First-principles data

crystal, space group, functional, Fermi-level DOS projected onto Sc 3d orbitals (per eV per Sc atom), Fermi-level DOS projected onto Mn 3d orbitals (per eV per Mn atom), Fermi-level DOS projected onto Zn 3d orbitals (per eV per Zn atom)
Sc2MnZn6, P-3m1, r2SCAN meta-GGA, 1.27, 0.73, 0.012